Computed values

Q: What does r2SCAN+D4 give for Mg₃Zn₂CdTe₆ (space group No. 157)?
A: The unit cell volume (Z = 1) is 382.0 Å³.

Task: estimate the MACE-MPA-0 (machine-learned potential) result for Y₄SiGeS₂ (space group No. 119).
Answer: cell volume V 374.8 Å³ and number of formula units Z 2

Task: estimate the r2SCAN+rVV10 result for La2NiSnS6 (space group P21/c).
Answer: unit cell volume (20 atoms) 421.6 Å³

Q: What does r2SCAN+rVV10 give for MgCd₃S₂Se₂ (space group No. 6)?
A: The unit-cell volume is 208.3 Å³ and the number of atoms in the cell is 8.

Q: What does MACE-MPA-0 (machine-learned potential) give for WPt₃ (space group No. 123)?
A: The volume of the conventional unit cell (4 atoms) is 63.03 Å³ and the volume per atom is 15.76 Å³.

Task: estimate the r2SCAN+rVV10 result for Na3Li2CaNbNiAs4 (space group P1).
Answer: volume of the unit cell (12 atoms) 238.7 Å³

Q: What does PET-OMat-S (machine-learned potential) give for cubic perovskite lanthanum scandium oxide (space group No. 221)?
A: The unit cell volume is 67.74 Å³ and the number of atoms in the cell is 5.

Task: estimate the rev-vdW-DF2 result for SnHfMoS₆ (space group No. 156).
Answer: volume of the conventional unit cell 186.7 Å³ and number of formula units Z 1

Q: What does r²SCAN give for Ac₄Se₂TeSH₄ (space group No. 12)?
A: The cell volume V is 542.1 Å³ and the number of atoms in the cell is 24.

Q: What does r²SCAN give for LiBiCl₄ (space group No. 14)?
A: The volume of the conventional unit cell (24 atoms) is 644.2 Å³.

Task: estimate the r²SCAN result for Ce₃NpO₈ (space group No. 166).
Answer: unit cell volume (hexagonal axes, Z = 3) 481.3 Å³

Q: What does rigid-ion Morse (force field) give for MgZnGe2O6 (space group Cm)?
A: The cell volume V is 217.2 Å³ and the number of formula units Z is 2.

Q: What does HSE12s give for MoRh (space group No. 123)?
A: The volume of the unit cell is 28.23 Å³, the number of formula units Z is 1 and the volume per atom is 14.11 Å³.

Q: What does r²SCAN give for half-Heusler LuPdSb (space group No. 216)?
A: The unit cell volume is 272.5 Å³ and the number of atoms in the cell is 12.

Q: What does r²SCAN give for ScZr₂NbZn₈ (space group No. 160)?
A: The volume of the unit cell (hexagonal axes, Z = 3) is 579.6 Å³ and the volume per atom is 16.10 Å³.

Task: estimate the r²SCAN result for dolomite (calcium magnesium dicarbonate).
Answer: volume of the unit cell (hexagonal axes) 319.2 Å³ and number of atoms in the cell 30